DFT results

Formula	Space group	Method	Remark	Formation energy per atom [eV/atom]	experiment
trigonal Cs2PdTeO6	No. 164	r²SCAN	-	-1.24	-
tetragonal CsRbNa2Se2	No. 99	r²SCAN	-	-1.31	-
SrMnWO6	P21/c	r2SCAN+U	-	-2.35	-
NiSnS	Pca21	r²SCAN	-	-0.41	-
orthorhombic LuTi2AlGa3	No. 42	PBEsol	-	-0.53	-
Sr2ZnReO6	P21/c	r²SCAN	-	-2.40	-
monoclinic Zr2NbC2	No. 12	r²SCAN	-	-0.75	-
Hf3MoZr2C2N4	Amm2	PET-OMat-S (machine-learned potential)	-	-1.31	-
tetragonal Mg3CdS4	No. 139	r2SCAN+rVV10	-	-1.45	-
tetragonal HfVFeNi	No. 99	PBEsol	-	-0.23	-
Ca2PtAu3Ge4	P-4m2	r²SCAN	-	-0.52	-
lyonsite-type Li2Zn2Mo3O12	-	r2SCAN+U	-	-2.03	-
orthorhombic BaCeAuTe3	No. 63	SevenNet-0 (machine-learned potential)	-	-1.29	-
TiMo3Sn2	Pmm2	r²SCAN	-	-0.02	-
monoclinic YBiO4	No. 13	r²SCAN	-	-2.21	-
cubic Rb2UNbO6	No. 225	r2SCAN+U	-	-2.96	-
rhombohedral Mo3N2	No. 167	PBEsol	-	-0.45	-
rhombohedral dipalladium silicide (Pd2Si)	No. 166	r²SCAN	-	-0.60	Pd2Si (P-62m): formation enthalpy = -240.2 kJ/mol
tetragonal cerium tetraboride (CeB4)	No. 127	HSE06	-	-0.62	-
orthorhombic AgCd2AlS4	No. 31	r²SCAN	-	-0.86	-
monoclinic bismuth scandium oxide (BiScO3)	No. 12	r²SCAN	-	-2.53	-
Na4ScPu3S8	R-3m	r²SCAN	-	-1.95	-
Ca3Cu4	Cmcm	r²SCAN	-	-0.10	-
Ca3Mg4La	P4/mmm	MS0	doubtful: it includes the strain energy of another functional's geometry	-0.07	-
tetragonal YHfSb	No. 129	r²SCAN	-	-0.86	-
Ta2Fe	I4/mcm	PBEsol	-	-0.15	-
orthorhombic AlInGa2O4F4	No. 38	PBEsol	-	-2.30	-
Na3PdBr6	R-3	r2SCAN+rVV10	-	-1.15	-
orthorhombic iron(IV) chloride (FeCl4)	No. 65	r2SCAN+U+rVV10	-	-0.67	-
monoclinic Na2Li2PbO4	No. 12	r²SCAN	-	-1.63	-
tetragonal Co15Ga17	No. 139	r²SCAN	-	-0.14	-
Rb2PoAt6	I4/m	r2SCAN+rVV10	-	-0.78	-